Simulation summary

With hybrid DFT (HSE06), we obtain for LiZnSeH in R-3m a cell volume (hexagonal axes, Z = 6) of 392.0 Å³. With DFT-LDA, we obtain for β-AlAgO2 a unit cell volume (16 atoms) of 192.8 Å³. With r²SCAN+D3(BJ), we obtain for hexagonal GaZnHf in #194 a cell volume V of 97.89 Å³ and a number of atoms in the cell of 6. With r²SCAN+rVV10, we obtain for tetragonal Cd3Sr5Sb3F7 in #129 a unit cell volume (Z = 2) of 750.6 Å³. Calculations on Ge-fresnoite (TiBa2Ge2O8) in #100 with DFT (r2SCAN) yield a unit-cell volume of 412.9 Å³ and a number of atoms in the cell of 26. With DFT (r2SCAN), we obtain for SnSiO3 in P2/c a unit-cell volume (Z = 2) of 133.3 Å³. Calculations on monoclinic SrHI3O9 in #14 with SCAN yield a unit cell volume (Z = 4) of 823.8 Å³. With DFT (PBEsol), we obtain for triclinic SnK2Se3 in #2 a unit cell volume (12 atoms) of 393.4 Å³ and a volume per atom of 32.78 Å³.